Computed values

We ran r2SCAN+U on SrMnO3 (space group R-3m) and found that its density is 4.57 g/cm³.

When RbTaO3 (space group Pm-3m) is calculated with HSE06, the calculated least direct gap is 3.93 eV, the density is 8.00 g/cm³ and the energy above competing phases is 63 meV/atom.